Computed values

Mg4Al15Si13N35 (space group P3m1) was studied in DFT-r2SCAN, where its unit-cell volume equals 723.6 Å³ and its number of formula units Z equals 1.